DFT (r2SCAN) gives ZnHg2PbTe4 (R3m, no. 160) a mean atomic volume of 36 Å³ per atom. DFT (PBEsol) gives ZnCu2SiTe4 (P1, no. 1) a mean atomic volume of 26 Å³ per atom. DFT (r2SCAN) gives ZnCuIrSr (R3m, no. 160) ([1-100] axis strained uniaxially by -1.5%) a mean atomic volume of 21 Å³ per atom. PET-OMAD-S (machine-learned potential) gives Al3WTi2 (P2/m, no. 10) a mean atomic volume of 15 Å³ per atom. r2SCAN+rVV10 predicts that LaPdSb (P63/mmc) has a mean atomic volume of 25 Å³ per atom. DFT (r2SCAN) predicts that Sn6Cu3La2 (Cmcm, no. 63) has a mean atomic volume of 24 Å³ per atom. hybrid DFT (HSE06) predicts that VNa2KSe4 (I-42m, no. 121) has a mean atomic volume of 30 Å³ per atom. hybrid DFT (HSE06) predicts that Al2PdBaO5 (C2, no. 5) has a mean atomic volume of 15 Å³ per atom. DFT (PBEsol) predicts that NiPtTi2Ge2 (R3m, no. 160) has a mean atomic volume of 16 Å³ per atom. DFT (LDA) predicts that TiLuGe (P4/nmm, no. 129) has a mean atomic volume of 19 Å³ per atom. MS0 predicts that ZnCaOS (P6_3mc, no. 186) has a mean atomic volume of 18 Å³ per atom. hybrid DFT (HSE06) predicts that HgCs2ClBr3 (Immm, no. 71) has a mean atomic volume of 40 Å³ per atom. r2SCAN+rVV10 gives UBa2Tl3Se6 (C2/m, no. 12) a mean atomic volume of 33 Å³ per atom. r2SCAN+rVV10 gives Ba2SiS4 (Pnma, no. 62) a mean atomic volume of 26 Å³ per atom. DFT (PBEsol) gives Pb4GeSe2Te3 (R3m) a mean atomic volume of 30 Å³ per atom. r2SCAN+U gives BaMnF6 (R-3m) a mean atomic volume of 14 Å³ per atom.